CsTlF2 (space group P4/mmm) was studied in PET-OMat-S (machine-learned potential), where its conventional cell volume equals 103.3 Å³ and its number of formula units Z equals 1.

Within MEAM (force field), D023 titanium trialuminide is found to have a conventional cell volume of 262.5 Å³ and a number of atoms in the cell of 16.

Within SevenNet-0 (machine-learned potential), LiTaN₂ (space group No. 166) is found to have a conventional cell volume (hexagonal axes) of 128.9 Å³ and a number of atoms in the cell of 12.

Hf₃TaCN₃ (space group No. 221) was studied in r2SCAN, where its conventional cell volume (8 atoms) equals 91.84 Å³ and its volume per atom equals 11.48 Å³.

Within PBEsol, V₄GaC₃ (space group No. 194) is found to have a conventional cell volume of 162.2 Å³ and a number of atoms in the cell of 16.

palladium monosulfide (space group No. 194) was studied in MACE-MPA-0 (machine-learned potential), where its conventional cell volume (4 atoms) equals 66.77 Å³ and its volume per atom equals 16.69 Å³.

BaPd2Ga (space group Pmmn) was studied in r2SCAN+SOC, where its conventional cell volume (Z = 2) equals 188.9 Å³ and its volume per atom equals 23.62 Å³.

CdAlBiTe (space group No. 8) was studied in PBEsol, where its conventional cell volume (Z = 2) equals 263.6 Å³.

PSN (space group No. 25) was studied in SevenNet-0 (machine-learned potential), where its conventional cell volume (Z = 1) equals 147.2 Å³ and its volume per atom equals 14.72 Å³.

Zr₂CoRh (space group No. 26) was studied in r2SCAN, where its conventional cell volume equals 137.8 Å³, its number of atoms in the cell equals 8 and its volume per atom equals 17.22 Å³.

BaDy2CuO5 (space group Pnma) was studied in B3LYP, where its conventional cell volume equals 509.0 Å³, its number of atoms in the cell equals 36 and its volume per atom equals 14.14 Å³.

Within mBEEF, alpha-cristobalite silicon(IV) oxide (space group No. 92) is found to have a conventional cell volume of 177.3 Å³, a number of formula units Z of 4 and a volume per atom of 14.78 Å³.

LiGaSn₂O₆ (space group No. 146) was studied in PBE, where its conventional cell volume (hexagonal axes) equals 342.2 Å³, its number of atoms in the cell equals 30 and its volume per atom equals 11.41 Å³.

RhCo₃ (space group No. 36) was studied in SevenNet-0 (machine-learned potential), where its conventional cell volume (16 atoms) equals 186.4 Å³.

W₅MoAlNi (space group No. 25) was studied in HSE06, where its conventional cell volume equals 118.7 Å³ and its number of formula units Z equals 1.

Within HSE06, YSO (space group No. 64) is found to have a conventional cell volume of 395.6 Å³ and a number of formula units Z of 8.

Within PET-OMat-S (machine-learned potential), LiLaInGa₅ (space group No. 123) is found to have a conventional cell volume of 167.8 Å³, a number of formula units Z of 1 and a volume per atom of 20.98 Å³.

Ga2Al2GeO8 (space group C2/m) was studied in PBE, where its conventional cell volume equals 283.6 Å³ and its number of atoms in the cell equals 26.

Within r2SCAN, Li₂TaB₄ (space group No. 191) is found to have a conventional cell volume of 77.35 Å³ and a number of atoms in the cell of 7.

Within r2SCAN, CdIn₃GeN₅ (space group No. 20) is found to have a conventional cell volume (40 atoms) of 582.4 Å³ and a volume per atom of 14.56 Å³.

Within r2SCAN, Ge₂SnSiP₄ (space group No. 82) is found to have a conventional cell volume of 335.3 Å³ and a number of formula units Z of 2.

Within r2SCAN+rVV10, AgSe₃I (space group No. 53) is found to have a conventional cell volume (Z = 4) of 570.0 Å³.

Ga₄NP₂As (space group No. 25) was studied in LDA, where its conventional cell volume (8 atoms) equals 142.7 Å³.

Within r2SCAN, MgTi2Co3 (space group P4/mmm) is found to have a conventional cell volume of 80.88 Å³ and a number of formula units Z of 1.

NpIr₂ (space group No. 227) was studied in r2SCAN, where its conventional cell volume (24 atoms) equals 433.7 Å³ and its volume per atom equals 18.07 Å³.

rock-salt LaS (space group Fm-3m) was studied in PBE, where its conventional cell volume (8 atoms) equals 203.6 Å³ and its volume per atom equals 25.45 Å³.

Sc₅Pt₄Zn (space group No. 123) was studied in PET-OMat-S (machine-learned potential), where its conventional cell volume equals 181.8 Å³ and its number of formula units Z equals 1.

Within r2SCAN, La₅Sc (space group No. 189) is found to have a conventional cell volume of 213.8 Å³ and a number of atoms in the cell of 6.

Within PBEsol, Na₇Co₂O₆ (space group No. 15) is found to have a conventional cell volume (Z = 4) of 844.8 Å³ and a volume per atom of 14.08 Å³.

La₈(CN₂)₃N₆ (space group No. 162) was studied in HSE06, where its conventional cell volume equals 421.4 Å³ and its number of formula units Z equals 1.

Sr₃Sc₄O₉ (space group No. 148) was studied in HSE06, where its conventional cell volume (hexagonal axes, 48 atoms) equals 654.9 Å³.

SrCaMgGa7 (space group P-4m2) was studied in r2SCAN, where its conventional cell volume equals 415.5 Å³ and its number of formula units Z equals 2.